{"formula": "orthorhombic FeRbF4", "sg": "#57", "xc": "r2SCAN+rVV10", "cell volume [Å³]": 357.4, "number of formula units Z": 4, "volume per atom [Å³]": 14.89}
{"formula": "monoclinic Al3In", "sg": "#12", "xc": "HSE12s+SOC", "cell volume [Å³]": 151.4, "number of formula units Z": 2}
{"formula": "monoclinic AgCuCs4As2", "sg": "#12", "xc": "r2SCAN+rVV10", "cell volume (16 atoms) [Å³]": 553.8, "volume per atom [Å³]": 34.61}
{"formula": "rhombohedral AcLa3O4F4", "sg": "#160", "xc": "r²SCAN", "cell volume (hexagonal axes) [Å³]": 590.4, "number of atoms in the cell": 36}
{"formula": "hexagonal AuSrGe", "sg": "#187", "xc": "PBE", "cell volume [Å³]": 76.29, "number of atoms in the cell": 3, "volume per atom [Å³]": 25.43}
{"formula": "monoclinic InTl2Sc3Te6", "sg": "#12", "xc": "LDA", "cell volume [Å³]": 682.0, "number of formula units Z": 2}
{"formula": "alpha-SnS", "sg": "#62", "xc": "LDA", "cell volume (Z = 4) [Å³]": 184.4}
{"formula": "ilmenite-type SnCaO3", "xc": "PBEsol+D3", "cell volume (hexagonal axes) [Å³]": 395.6, "number of atoms in the cell": 30, "volume per atom [Å³]": 13.19}
{"formula": "CaAg2SnS4", "sg": "I-42m", "xc": "r2SCAN+rVV10", "cell volume [Å³]": 401.9, "number of atoms in the cell": 16}
{"formula": "Sm6SbO12", "sg": "R-3", "xc": "r²SCAN", "cell volume (hexagonal axes) [Å³]": 834.5, "number of formula units Z": 3}
{"formula": "monoclinic SnZr2Ca3N6", "sg": "#12", "xc": "r²SCAN", "cell volume (24 atoms) [Å³]": 318.0}
{"formula": "monoclinic Pb6Se2STe3", "sg": "#8", "xc": "PET-MAD-S 1.6 (machine-learned potential)", "cell volume [Å³]": 763.5, "number of formula units Z": 2, "volume per atom [Å³]": 31.81}